We ran r²SCAN on Mg4Pt2GaGe (P-6m2) and found that its cell volume (8 atoms) is 141.2 Å³.
We ran r2SCAN+D3(BJ)-ATM on In7N2P4As (R3m) and found that its conventional cell volume (hexagonal axes, 42 atoms) is 957.9 Å³.
When Hg2NpBr4 (P-1) is calculated with r2SCAN+U, the unit cell volume (Z = 2) is 481.2 Å³.
We ran SevenNet-l3i5 (machine-learned potential) on Ge7Sn (Amm2) and found that its cell volume is 401.1 Å³, its number of formula units Z is 2 and its volume per atom is 25.07 Å³.
We ran r2SCAN+D3(BJ) on C6H9N3Se2 (P21) and found that its cell volume V (Z = 2) is 498.7 Å³.
When Ir11Ni (P-6m2) is calculated with PET-OMat-S (machine-learned potential), the volume of the unit cell is 171.7 Å³ and the number of atoms in the cell is 12.
When Cs2HgF4 (I4/mmm) is calculated with MACE-MPA-0 (machine-learned potential), the unit cell volume is 329.3 Å³ and the number of atoms in the cell is 14.
We ran r2SCAN+rVV10 on BaP7 (P-1) and found that its conventional cell volume (Z = 2) is 429.1 Å³ and its volume per atom is 26.82 Å³.
When Hg3ZnTe4 (R3m) is calculated with HISS, the unit cell volume (hexagonal axes) is 792.2 Å³, the number of formula units Z is 3 and the volume per atom is 33.01 Å³.
We ran OFR2 on MnFe2Co3 (P4/mmm) and found that its cell volume V is 67.68 Å³, its number of atoms in the cell is 6 and its volume per atom is 11.28 Å³.
We ran r²SCAN on Pd2Ni3Ir3Si8 (Cm) and found that its volume of the unit cell (32 atoms) is 433.6 Å³.
We ran r2SCAN+rVV10 on Sr6Bi3O2 (I4/mmm) and found that its conventional cell volume (22 atoms) is 674.7 Å³ and its volume per atom is 30.67 Å³.
When LiBiI4 (Imma) is calculated with r²SCAN, the unit cell volume (Z = 4) is 940.6 Å³ and the volume per atom is 39.19 Å³.
When TaNbSb2 (Imm2) is calculated with revPBE, the unit cell volume is 175.7 Å³ and the number of formula units Z is 2.
We ran r2SCAN+U+rVV10 on ZnMnBr4 (R-3m) and found that its volume of the conventional unit cell (hexagonal axes, Z = 3) is 465.3 Å³ and its volume per atom is 25.85 Å³.
When LiMnIn4S8 (Cm) is calculated with r²SCAN, the unit cell volume is 612.6 Å³ and the number of formula units Z is 2.